Simulation summary

DFT (r2SCAN) predicts that La₃BS₆ in #36 has an isochoric heat capacity (50 K) of 61 J/(mol K), an isochoric heat capacity (100 K) of 132 J/(mol K), an isochoric heat capacity (200 K) of 198 J/(mol K), an isochoric heat capacity (298 K) of 222 J/(mol K), an isochoric heat capacity (600 K) of 242 J/(mol K) and an isochoric heat capacity (1000 K) of 246 J/(mol K).

PBEsol+DMFT predicts that ZrTiCrC in P-6m2 has an electronic heat capacity coefficient γ of 15.696 mJ/(mol K²).

DFT (r2SCAN) predicts that Sr₆SnO₈ in #225 has a vibrational entropy (50 K) of 27 J/(mol K), a vibrational entropy (100 K) of 102 J/(mol K), a vibrational entropy (200 K) of 256 J/(mol K), a vibrational entropy (298 K) of 378 J/(mol K), a vibrational entropy (600 K) of 620 J/(mol K) and a vibrational entropy (1000 K) of 806 J/(mol K).

DFT (r2SCAN) gives InAl₂N₃ in #9 a vibrational entropy (50 K) of 3.6 J/(mol K), a vibrational entropy (100 K) of 16.8 J/(mol K), a vibrational entropy (200 K) of 49.2 J/(mol K), a vibrational entropy (298 K) of 83.4 J/(mol K), a vibrational entropy (600 K) of 165.6 J/(mol K) and a vibrational entropy (1000 K) of 237.0 J/(mol K).

r²SCAN+rVV10 gives K₂CuVS₄ in #70 an isochoric heat capacity (50 K) of 60.8 J/(mol K), an isochoric heat capacity (100 K) of 115.2 J/(mol K), an isochoric heat capacity (200 K) of 162.4 J/(mol K), an isochoric heat capacity (298 K) of 180.0 J/(mol K), an isochoric heat capacity (600 K) of 194.4 J/(mol K) and an isochoric heat capacity (1000 K) of 197.6 J/(mol K).

DFT (r2SCAN) predicts that CrNiRh₂ in #47 has an energy above hull of 63 meV/atom, a cohesive energy of 4.81 eV/atom, a states at Fermi level of 1.13 per eV per atom, an unenhanced Sommerfeld coefficient of 10.64 mJ/(mol K²) and a density of 10.27 g/cm³.

DFT (r2SCAN) predicts that La₂H₄S in #166 has a vibrational entropy (50 K) of 10.5 J/(mol K), a vibrational entropy (100 K) of 36.4 J/(mol K), a vibrational entropy (200 K) of 81.2 J/(mol K), a vibrational entropy (298 K) of 116.9 J/(mol K), a vibrational entropy (600 K) of 203.0 J/(mol K) and a vibrational entropy (1000 K) of 281.4 J/(mol K).

DFT (r2SCAN) predicts that Mn₃VS₈ in #186 has an energy above hull of 70 meV/atom, a cohesive energy of 3.94 eV/atom, a states at Fermi level of 0.33 per eV per atom, an unenhanced Sommerfeld coefficient of 9.5 mJ/(mol K²) and a density of 3.62 g/cm³.

r²SCAN+rVV10 gives BaZnSbI in #166 an energy above hull of 101 meV/atom, a cohesive energy of 3.14 eV/atom, a states at Fermi level of 0.016 per eV per atom, an unenhanced Sommerfeld coefficient of 0.16 mJ/(mol K²), a density of 5.21 g/cm³ and a formation energy with spin-orbit coupling of -1.096 eV/atom.

DFT (r2SCAN) predicts that antiperovskite Fe₃PtN has a vibrational entropy (50 K) of 16.5 J/(mol K), a vibrational entropy (100 K) of 50.0 J/(mol K), a vibrational entropy (200 K) of 106.5 J/(mol K), a vibrational entropy (298 K) of 147.0 J/(mol K), a vibrational entropy (600 K) of 227.0 J/(mol K) and a vibrational entropy (1000 K) of 289.0 J/(mol K).

DFT (r2SCAN) gives HfTiAg₂Ge₄ in #99 an energy above hull of 130 meV/atom, a cohesive energy of 4.27 eV/atom, a states at Fermi level of 0.40 per eV per atom, an unenhanced Sommerfeld coefficient of 7.52 mJ/(mol K²), a density of 8.87 g/cm³ and a formation energy with spin-orbit coupling of -0.236 eV/atom.

DFT (r2SCAN) predicts that SrGa₄O₇ in #15 has an isochoric heat capacity (50 K) of 42 J/(mol K), an isochoric heat capacity (100 K) of 104 J/(mol K), an isochoric heat capacity (200 K) of 181 J/(mol K), an isochoric heat capacity (298 K) of 226 J/(mol K), an isochoric heat capacity (600 K) of 275 J/(mol K) and an isochoric heat capacity (1000 K) of 290 J/(mol K).

r²SCAN+U gives CrZrTaO₆ in #102 a vibrational entropy (50 K) of 9.0 J/(mol K), a vibrational entropy (100 K) of 35.1 J/(mol K), a vibrational entropy (200 K) of 99.9 J/(mol K), a vibrational entropy (298 K) of 159.3 J/(mol K), a vibrational entropy (600 K) of 291.6 J/(mol K) and a vibrational entropy (1000 K) of 400.5 J/(mol K).

DFT (r2SCAN) gives YRh₄CuGa₂ in #123 an energy above hull of 51 meV/atom, a cohesive energy of 5.06 eV/atom, a states at Fermi level of 0.40 per eV per atom, an unenhanced Sommerfeld coefficient of 7.52 mJ/(mol K²) and a density of 9.93 g/cm³.

PET-MAD, harmonic, at constant volume, on a structure that the potential relaxed and DFT didn't gives NiAlAsSe in #156 a harmonic heat capacity at 298 K by a learned potential of 91.2 J/(mol K).

DFT (r2SCAN) gives CaInGa₃ in #31 an energy above hull of 85 meV/atom, a cohesive energy of 2.92 eV/atom, a states at Fermi level of 0.19 per eV per atom, an unenhanced Sommerfeld coefficient of 2.20 mJ/(mol K²) and a density of 5.46 g/cm³.

DFT (r2SCAN) predicts that Au10In3 with Bi on 3 of 6 In sites (remark: it fails the test of stability) has a volume change on forming from the elements of -4.88 %, a heat of formation of -0.0434 eV/atom and an energy above competing phases of 0.0225 eV/atom.

PET-OMAD-S (machine-learned potential) predicts that MgCd₂S₂Se in #119 has a lowest optical phonon at the zone centre (negative if imaginary) of 42.39 cm⁻¹, a mean linear thermal expansion coefficient at 300 K of 5.706 10⁻⁶/K, a mean Grüneisen parameter at 300 K of 0.616, a heat capacity at constant pressure at 300 K of 139.14 J/(mol K) and an entropy at 298.15 K of 212.40 J/(mol K).

DFT (r2SCAN) gives HfZrN2 in P63/mmc an energy above hull of 0.0 meV/atom, a cohesive energy of 7.38 eV/atom, a states at Fermi level of 0.06 per eV per atom, an unenhanced Sommerfeld coefficient of 0.56 mJ/(mol K²), a density of 10.4 g/cm³ and a formation energy with spin-orbit coupling of -1.968 eV/atom.

DFT (r2SCAN) gives Lu₅Sn₃ in #193 an energy above hull of 0.0 meV/atom, a cohesive energy of 4.67 eV/atom, a states at Fermi level of 0.50 per eV per atom, an unenhanced Sommerfeld coefficient of 9.52 mJ/(mol K²), a density of 9.77 g/cm³ and a formation energy with spin-orbit coupling of -0.743 eV/atom.

PBEsol+DMFT predicts that Sr₂PtCoSi₂ in #115 has an electronic heat capacity coefficient γ of 9.384 mJ/(mol K²).

DFT (r2SCAN) predicts that Cu₂MnTi₃S₈ in #166 has an energy above hull of 0.0 meV/atom, a cohesive energy of 4.71 eV/atom, a states at Fermi level of 0.29 per eV per atom, an unenhanced Sommerfeld coefficient of 9.7 mJ/(mol K²) and a density of 3.86 g/cm³.

DFT (r2SCAN) predicts that a-CoZrSi (atomic ratio Co:Zr:Si = 79:13:8) (remark: a learned potential made the glass) has a vibrational entropy at 300 K of 3.66 k_B per atom and a zero-point energy of 35.9 meV/atom.

DFT (r2SCAN) gives NbPdAu in #62 an energy above hull of 0.0 meV/atom, a cohesive energy of 4.99 eV/atom, a states at Fermi level of 0.51 per eV per atom, an unenhanced Sommerfeld coefficient of 3.60 mJ/(mol K²), a density of 13.43 g/cm³ and a formation energy with spin-orbit coupling of -0.365 eV/atom.